Task: estimate the r2SCAN+rVV10 result for C14H14CdN2O5 [No. 2].
Answer: electron density-of-states effective mass 7.3 m_e, effective density of states in the conduction band at 300 K 4.9e+20 cm^-3, CB1–CB2 separation 0.01 eV, effective hole mass 9.6 m_e, m*_DOS,h 9.9 m_e and effective density of states in the valence band at 300 K 7.9e+20 cm^-3

Q: What does r2SCAN+rVV10 give for Rb3LaPu2Se6 [No. 12]?
A: The electron density-of-states effective mass is 8.1 m_e, the effective density of states in the conduction band at 300 K is 5.8e+20 cm^-3, the separation between the lowest conduction band and the next one of the same spin is 0.02 eV, the separation between the spin-up and spin-down conduction band minima is 0.92 eV, the effective hole mass is 1.6 m_e and the m*_DOS,h is 1.1 m_e.

Q: What does r2SCAN+rVV10 give for BaMgGeS4 [P21/m]?
A: The electron density-of-states effective mass is 0.92 m_e, the effective density of states in the conduction band at 300 K is 2.2e+19 cm^-3, the CB1–CB2 separation is 0.50 eV, the effective hole mass is 1.3 m_e, the m*_DOS,h is 2.8 m_e and the effective density of states in the valence band at 300 K is 1.2e+20 cm^-3.

Task: estimate the DFT (r2SCAN) result for NaBa3OsO6 [No. 167].
Answer: electron density-of-states effective mass 11 m_e, effective density of states in the conduction band at 300 K 9.4e+20 cm^-3, separation between the lowest conduction band and the next one of the same spin 0.00 eV, effective hole mass 15 m_e, m*_DOS,h 19 m_e and effective density of states in the valence band at 300 K 2.1e+21 cm^-3

Q: What does DFT (r2SCAN) give for Bi14MoO24 [No. 87]?
A: The electron density-of-states effective mass is 0.68 m_e, the effective density of states in the conduction band at 300 K is 1.4e+19 cm^-3, the CB1–CB2 separation is 1.92 eV, the effective hole mass is 3.8 m_e, the m*_DOS,h is 13 m_e and the effective density of states in the valence band at 300 K is 1.1e+21 cm^-3.

Q: What does DFT (r2SCAN) give for LaCeBeN3 [No. 11]?
A: The electron density-of-states effective mass is 1.1 m_e, the effective density of states in the conduction band at 300 K is 3.1e+19 cm^-3, the CB1–CB2 separation is 0.33 eV, the effective hole mass is 1.3 m_e, the m*_DOS,h is 3.1 m_e and the effective density of states in the valence band at 300 K is 1.4e+20 cm^-3.

Task: estimate the r2SCAN+rVV10 result for Hg2Cd3SeS4 [I-4m2].
Answer: electron density-of-states effective mass 0.080 m_e, effective density of states in the conduction band at 300 K 5.7e+17 cm^-3, CB1–CB2 separation 1.96 eV, effective hole mass 0.81 m_e, m*_DOS,h 1.9 m_e and effective density of states in the valence band at 300 K 6.5e+19 cm^-3

Q: What does r2SCAN+U give for CaLaTi2O6 [No. 3]?
A: The electron density-of-states effective mass is 2.5 m_e, the effective density of states in the conduction band at 300 K is 9.7e+19 cm^-3, the separation between the lowest conduction band and the next one of the same spin is 0.00 eV, the effective hole mass is 2.3 m_e, the m*_DOS,h is 4.3 m_e and the effective density of states in the valence band at 300 K is 2.2e+20 cm^-3.

Q: What does r2SCAN+rVV10 give for BaHgSiS4 [No. 40]?
A: The electron density-of-states effective mass is 4.0 m_e, the effective density of states in the conduction band at 300 K is 2e+20 cm^-3, the CB1–CB2 separation is 0.11 eV, the effective hole mass is 0.85 m_e, the m*_DOS,h is 1.2 m_e and the effective density of states in the valence band at 300 K is 3.1e+19 cm^-3.

Q: What does r2SCAN+rVV10 give for Ba2NpS6 [P42/nmc]?
A: The electron density-of-states effective mass is 3.6 m_e, the effective density of states in the conduction band at 300 K is 1.7e+20 cm^-3, the separation between the lowest conduction band and the next one of the same spin is 0.00 eV, the separation between the spin-up and spin-down conduction band minima is 0.57 eV, the effective hole mass is 1.8 m_e and the m*_DOS,h is 1.4 m_e.

Q: What does r2SCAN+rVV10 give for RbCuMnTe2 [No. 119]?
A: The electron density-of-states effective mass is 1.8 m_e, the effective density of states in the conduction band at 300 K is 6.3e+19 cm^-3, the separation between the lowest conduction band and the next one of the same spin is 0.04 eV, the effective hole mass is 0.70 m_e, the m*_DOS,h is 1.8 m_e and the effective density of states in the valence band at 300 K is 6.2e+19 cm^-3.

Task: estimate the DFT (r2SCAN) result for Rb5ScO4 [No. 59].
Answer: electron density-of-states effective mass 0.52 m_e, effective density of states in the conduction band at 300 K 9.5e+18 cm^-3, CB1–CB2 separation 1.25 eV, effective hole mass 4.8 m_e, m*_DOS,h 5.2 m_e and effective density of states in the valence band at 300 K 3e+20 cm^-3

Task: estimate the r2SCAN+U result for LiNiMnO4 [No. 74].
Answer: electron density-of-states effective mass 3.1 m_e, effective density of states in the conduction band at 300 K 1.4e+20 cm^-3, separation between the lowest conduction band and the next one of the same spin 0.00 eV, separation between the spin-up and spin-down conduction band minima 1.36 eV, effective hole mass 2.0 m_e and m*_DOS,h 2.0 m_e

Q: What does DFT (r2SCAN) give for Cs2I4O11 [No. 14]?
A: The electron density-of-states effective mass is 5.9 m_e, the effective density of states in the conduction band at 300 K is 3.6e+20 cm^-3, the CB1–CB2 separation is 0.00 eV, the effective hole mass is 2.5 m_e, the m*_DOS,h is 2.7 m_e and the effective density of states in the valence band at 300 K is 1.1e+20 cm^-3.